Calculated properties

PBEsol+DMFT at 600 K with a fixed double counting run on Zn₄NiZr (Cmcm), double counting: fixed, bands: pbesol, kelvin: 600 finished: magnetic ions' share of the states at the poorer edge of the gap by DMFT, taken as 0 if there is no gap or a wide band sets it = 0.00 %, electronic heat capacity coefficient by DMFT = 7.2 mJ/(mol K²)
PBEsol+DMFT at 600 K with a fixed double counting run on MnLiC (P4/nmm), double counting: fixed, bands: pbesol, kelvin: 600 finished: magnetic ions' share of the states at the poorer edge of the gap by DMFT, taken as 0 if there is no gap or a wide band sets it = 0.00 %, electronic heat capacity coefficient by DMFT = 12.6 mJ/(mol K²)
r2SCAN+DMFT at 600 K with a fixed double counting run on V₃CAs (Cmcm) finished: magnetic ions' share of the states at the poorer edge of the gap by DMFT, taken as 0 if there is no gap or a wide band sets it = 0.00 %, electronic heat capacity coefficient by DMFT = 9.90 mJ/(mol K²)
PBEsol+DMFT at 600 K with a fixed double counting run on NbTi₅C₆ (C2/m) finished: magnetic ions' share of the states at the poorer edge of the gap by DMFT, taken as 0 if there is no gap or a wide band sets it = 0.00 %, electronic heat capacity coefficient by DMFT = 6.26 mJ/(mol K²)
PBEsol+DMFT at 600 K with a fixed double counting run on Mn₂Ti₄C (Fd3̄m), double counting: fixed, bands: pbesol, kelvin: 600 finished: magnetic ions' share of the states at the poorer edge of the gap by DMFT, taken as 0 if there is no gap or a wide band sets it = 0.00 %, electronic heat capacity coefficient by DMFT = 32.2 mJ/(mol K²)
PBEsol+DMFT at 600 K with a fixed double counting run on CoScGe₃ (Cmmm) finished: magnetic ions' share of the states at the poorer edge of the gap by DMFT, taken as 0 if there is no gap or a wide band sets it = 0.00 %, electronic heat capacity coefficient by DMFT = 7.65 mJ/(mol K²)
r2SCAN+DMFT at 600 K with a fixed double counting run on V₃Te₂ (I4/mmm) finished: magnetic ions' share of the states at the poorer edge of the gap by DMFT, taken as 0 if there is no gap or a wide band sets it = 0.00 %, electronic heat capacity coefficient by DMFT = 12.0 mJ/(mol K²)
r2SCAN+DMFT at 600 K with a fixed double counting run on CuCo₃La₂Ge₄ (P4̄m2) finished: magnetic ions' share of the states at the poorer edge of the gap by DMFT, taken as 0 if there is no gap or a wide band sets it = 0.00 %, electronic heat capacity coefficient by DMFT = 48 mJ/(mol K²)